{"compound": "Ni20Ga3B6", "space_group": "Fm-3m", "method": "r²SCAN", "number of electrons in occupied 2p states per B atom": 2.8, "EF-referenced center of mass of the occupied B 2p partial DOS [eV]": -4.86}
{"compound": "orthorhombic Zn2Au2Pt", "space_group": "Cmmm", "method": "r²SCAN", "number of electrons in occupied 5d states per Pt atom": 9.3, "EF-referenced center of mass of the occupied Pt 5d partial DOS [eV]": -3.53, "number of electrons in occupied 5d states per Au atom": 9.8, "EF-referenced center of mass of the occupied Au 5d partial DOS [eV]": -4.70, "number of electrons in occupied 3d states per Zn atom": 10, "EF-referenced center of mass of the occupied Zn 3d partial DOS [eV]": -7.67}
{"compound": "tetragonal Sn2Pd2Y", "space_group": "I4/mmm", "method": "r²SCAN", "number of electrons in occupied 5p states per Sn atom": 2.9, "EF-referenced center of mass of the occupied Sn 5p partial DOS [eV]": -3.14}
{"compound": "rhombohedral Co15Fe2Sc2", "space_group": "R-3m", "method": "r²SCAN", "number of electrons in occupied 3d states per Sc atom": 1.9, "EF-referenced center of mass of the occupied Sc 3d partial DOS [eV]": -2.35, "number of electrons in occupied 3d states per Fe atom": 6.7, "EF-referenced center of mass of the occupied Fe 3d partial DOS [eV]": -3.09, "number of electrons in occupied 3d states per Co atom": 7.8, "EF-referenced center of mass of the occupied Co 3d partial DOS [eV]": -2.86}
{"compound": "monoclinic Sn3AuLa3", "space_group": "C2/m", "method": "r²SCAN", "number of electrons in occupied 5d states per La atom": 2.2, "EF-referenced center of mass of the occupied La 5d partial DOS [eV]": -1.87, "number of electrons in occupied 4f states per La atom": 0.1, "EF-referenced center of mass of the occupied La 4f partial DOS [eV]": -1.54, "number of electrons in occupied 5d states per Au atom": 9.6, "EF-referenced center of mass of the occupied Au 5d partial DOS [eV]": -4.97}
{"compound": "barylite (Be2BaSi2O7)", "space_group": "Pnma", "method": "r²SCAN", "number of electrons in occupied 5p states per Ba atom": 5.9, "normalized first moment of the occupied Ba 5p projected density of states about the VBM [eV]": -10.20, "number of electrons in occupied 3p states per Si atom": 0.9, "normalized first moment of the occupied Si 3p projected density of states about the VBM [eV]": -4.13, "number of electrons in occupied 2p states per O atom": 5.1, "normalized first moment of the occupied O 2p projected density of states about the VBM [eV]": -2.46}
{"compound": "Ag2CoF5", "space_group": "Pbam", "method": "r2SCAN+U+rVV10", "number of electrons in occupied 4d states per Ag atom": 9.7, "EF-referenced center of mass of the occupied Ag 4d partial DOS [eV]": -1.52, "number of electrons in occupied 3d states per Co atom": 7.0, "EF-referenced center of mass of the occupied Co 3d partial DOS [eV]": -3.18, "number of electrons in occupied 2p states per F atom": 5.7, "EF-referenced center of mass of the occupied F 2p partial DOS [eV]": -4.01}
{"compound": "Mn5Rh6Ge", "space_group": "Immm", "method": "r²SCAN", "number of electrons in occupied 4p states per Ge atom": 2.9, "EF-referenced center of mass of the occupied Ge 4p partial DOS [eV]": -4.49}
{"compound": "hexagonal Fr2S2O6", "space_group": "P6_3mc", "method": "r²SCAN", "number of electrons in occupied 3p states per S atom": 1.8, "normalized first moment of the occupied S 3p projected density of states about the VBM [eV]": -6.25, "number of electrons in occupied 2p states per O atom": 4.9, "normalized first moment of the occupied O 2p projected density of states about the VBM [eV]": -2.63}
{"compound": "orthorhombic CoPTe", "space_group": "Pca2_1", "method": "r²SCAN", "number of electrons in occupied 3d states per Co atom": 7.9, "normalized first moment of the occupied Co 3d projected density of states about the VBM [eV]": -1.66, "number of electrons in occupied 3p states per P atom": 3.5, "normalized first moment of the occupied P 3p projected density of states about the VBM [eV]": -3.47, "number of electrons in occupied 5s states per Te atom": 1.8, "normalized first moment of the occupied Te 5s projected density of states about the VBM [eV]": -11.78}
{"compound": "rhombohedral Nb2HfScC4", "space_group": "R3m", "method": "r²SCAN", "number of electrons in occupied 3d states per Sc atom": 1.8, "number of electrons in occupied 5d states per Hf atom": 2.8, "number of electrons in occupied 4d states per Nb atom": 3.8, "number of electrons in occupied 2p states per C atom": 3.3, "EF-referenced center of mass of the occupied C 2p partial DOS [eV]": -3.28}
{"compound": "rhombohedral Al2Ag7Sr3", "space_group": "R-3m", "method": "r²SCAN", "number of electrons in occupied 4d states per Ag atom": 9.8, "EF-referenced center of mass of the occupied Ag 4d partial DOS [eV]": -5.16, "number of electrons in occupied 3p states per Al atom": 2.6, "EF-referenced center of mass of the occupied Al 3p partial DOS [eV]": -3.00}
{"compound": "SrCu5Al7", "space_group": "Imm2", "method": "r²SCAN", "number of electrons in occupied 3d states per Cu atom": 9.7, "EF-referenced center of mass of the occupied Cu 3d partial DOS [eV]": -3.78, "number of electrons in occupied 3p states per Al atom": 2.5, "EF-referenced center of mass of the occupied Al 3p partial DOS [eV]": -3.79}
{"compound": "monoclinic Cr5Te2Se6", "space_group": "C2/m", "method": "r²SCAN", "number of electrons in occupied 4p states per Se atom": 4.5, "EF-referenced center of mass of the occupied Se 4p partial DOS [eV]": -3.09}
{"compound": "cubic HgEu", "space_group": "Pm-3m", "method": "r²SCAN", "number of electrons in occupied 5d states per Eu atom": 1.9, "EF-referenced center of mass of the occupied Eu 5d partial DOS [eV]": -2.09, "number of electrons in occupied 4f states per Eu atom": 6.9, "EF-referenced center of mass of the occupied Eu 4f partial DOS [eV]": -0.43, "number of electrons in occupied 5d states per Hg atom": 9.9, "EF-referenced center of mass of the occupied Hg 5d partial DOS [eV]": -7.57}
{"compound": "Au2TiAl", "space_group": "Fm-3m", "method": "r²SCAN", "number of electrons in occupied 5d states per Au atom": 9.6, "EF-referenced center of mass of the occupied Au 5d partial DOS [eV]": -5.74, "number of electrons in occupied 3d states per Ti atom": 2.9, "EF-referenced center of mass of the occupied Ti 3d partial DOS [eV]": -2.38, "number of electrons in occupied 3p states per Al atom": 2.7, "EF-referenced center of mass of the occupied Al 3p partial DOS [eV]": -4.17}
{"compound": "tetragonal Cu3Ba2O2Se2", "space_group": "I4/mmm", "method": "r²SCAN", "number of electrons in occupied 5p states per Ba atom": 5.9, "EF-referenced center of mass of the occupied Ba 5p partial DOS [eV]": -12.47, "number of electrons in occupied 3d states per Cu atom": 9.7, "EF-referenced center of mass of the occupied Cu 3d partial DOS [eV]": -2.28, "number of electrons in occupied 2p states per O atom": 5.2, "EF-referenced center of mass of the occupied O 2p partial DOS [eV]": -3.25}
{"compound": "Y2Pd3Ga9", "space_group": "C2/c", "method": "r²SCAN", "number of electrons in occupied 4d states per Y atom": 2.3, "EF-referenced center of mass of the occupied Y 4d partial DOS [eV]": -3.07, "number of electrons in occupied 4d states per Pd atom": 9.2, "EF-referenced center of mass of the occupied Pd 4d partial DOS [eV]": -4.41, "number of electrons in occupied 4s states per Ga atom": 1.1, "EF-referenced center of mass of the occupied Ga 4s partial DOS [eV]": -7.07}
{"compound": "tetragonal Ba2C", "space_group": "P4/mmm", "method": "r²SCAN", "number of electrons in occupied 5p states per Ba atom": 6.0, "EF-referenced center of mass of the occupied Ba 5p partial DOS [eV]": -14.58, "number of electrons in occupied 2p states per C atom": 3.4, "EF-referenced center of mass of the occupied C 2p partial DOS [eV]": -4.26}
{"compound": "rhombohedral Mn3Ag4Te8", "space_group": "R-3m", "method": "r2SCAN+rVV10", "number of electrons in occupied 4d states per Ag atom": 9.8, "EF-referenced center of mass of the occupied Ag 4d partial DOS [eV]": -4.59, "number of electrons in occupied 3d states per Mn atom": 5.4, "EF-referenced center of mass of the occupied Mn 3d partial DOS [eV]": -3.50, "number of electrons in occupied 5s states per Te atom": 1.9, "EF-referenced center of mass of the occupied Te 5s partial DOS [eV]": -11.41}
{"compound": "tetragonal Lu2Ba3O5S", "space_group": "P4/mmm", "method": "r²SCAN", "number of electrons in occupied 5p states per Ba atom": 5.9, "normalized first moment of the occupied Ba 5p projected density of states about the VBM [eV]": -11.86, "number of electrons in occupied 5d states per Lu atom": 1.4, "normalized first moment of the occupied Lu 5d projected density of states about the VBM [eV]": -2.78, "number of electrons in occupied 4f states per Lu atom": 14, "normalized first moment of the occupied Lu 4f projected density of states about the VBM [eV]": -2.06}
{"compound": "tetragonal MoLu2O6", "space_group": "I4_1/acd", "method": "r²SCAN", "number of electrons in occupied 5d states per Lu atom": 1.2, "normalized first moment of the occupied Lu 5d projected density of states about the VBM [eV]": -2.87, "number of electrons in occupied 4f states per Lu atom": 14, "normalized first moment of the occupied Lu 4f projected density of states about the VBM [eV]": -1.87, "number of electrons in occupied 4d states per Mo atom": 3.4, "normalized first moment of the occupied Mo 4d projected density of states about the VBM [eV]": -5.12}
{"compound": "YbCmO4", "space_group": "R-3m", "method": "r²SCAN", "number of electrons in occupied 5f states per curium atom": 6.8, "band center ε_5f − EF of occupied Cm states [eV]": -2.11, "number of electrons in occupied 2p states per O atom": 4.7, "EF-referenced center of mass of the occupied O 2p partial DOS [eV]": -2.59}
{"compound": "tetragonal RhRuSr2Ge2", "space_group": "P-4m2", "method": "r²SCAN", "number of electrons in occupied 4p states per Ge atom": 3.2, "EF-referenced center of mass of the occupied Ge 4p partial DOS [eV]": -3.11}